Sr3Rh2Ga (Pnma) by DFT (r2SCAN) -> unit cell volume (24 atoms) 664.8 Å³